{"compound": "rhombohedral InGa2Al4N7", "space_group": "R3m", "system": "Se_N center (site 5 of 7), 1 out of 21", "method": "PBEsol", "energy of substitution [eV]": 3.49}